## Ni2Rh4Pt3 (C2/m)
r2SCAN+SOC results
magnetic hardness parameter: 2.17
theoretical maximum energy product: 57 kJ/m³
spin magnetization μ₀M: 0.54 T